Simulation summary

We ran LAK on orthorhombic Sn2Se (Cmcm, no. 63) (at 2 GPa) and found that its density of states within about 0.2 eV of the Fermi energy is 0.030 states/eV per atom.
We ran r2SCAN+rVV10 on orthorhombic SnHo3Se2 (Immm, no. 71) and found that its bulk elastic modulus is 76 GPa.